Q: What does r²SCAN give for ScNiB2 (Pnma)?
A: The total magnetic moment is 0.00 μB per formula unit.

Q: What does GGA-PBEsol give for Fe5CoMn6 (Immm) (remark: doubtful; another spin order may be lower)?
A: The total magnetic moment is 0.81 μB per formula unit.

Task: estimate the r²SCAN result for Zr2PdPtGa2 (P-6m2).
Answer: total magnetic moment 0.00 μB per formula unit

Q: What does r²SCAN give for MnCo4MgAl2 (Pmmm) (remark: doubtful; another spin order may be lower)?
A: The total magnetic moment is 4.08 μB per formula unit.

Task: estimate the r²SCAN result for BSb3N (P321).
Answer: total magnetic moment 0.00 μB per formula unit

Task: estimate the GGA-PBEsol result for neptunium tetrachloride (NpCl4) (I41/amd).
Answer: total magnetic moment 3.0 μB per formula unit

Task: estimate the r²SCAN result for RbFeScF6 (I-4m2).
Answer: total magnetic moment 4.00 μB per formula unit

Q: What does HSE give for Ti3Cu2In3 (P-62m)?
A: The total magnetic moment is 0.96 μB per formula unit.

Task: estimate the r²SCAN result for Mn6Ni16P7 (Fm-3m).
Answer: total magnetic moment 0.00 μB per formula unit

Task: estimate the WC result for CoCu (P-6m2).
Answer: total magnetic moment 1.67 μB per formula unit

Task: estimate the r2SCAN+rVV10 result for Cs2HgS2 (I4/mmm).
Answer: total magnetic moment 0.00 μB per formula unit

Q: What does r2SCAN+U give for Ca8La8CdCo7Nb8O48 (P1)?
A: The total magnetic moment is 3.00 μB per formula unit.

Task: estimate the GGA-PBE result for Co10BGe6 (P-31m) (remark: another spin order may be lower).
Answer: total magnetic moment 3.67 μB per formula unit

Q: What does PBE+U give for Li2CuF4 (P21/c) (remark: other calculations of this phase find no net moment)?
A: The total magnetic moment is 1.00 μB per formula unit.

Q: What does MS-PBEl give for KSmO2 (R-3m) (remark: other calculations of this phase find no net moment)?
A: The total magnetic moment is 5.0 μB per formula unit.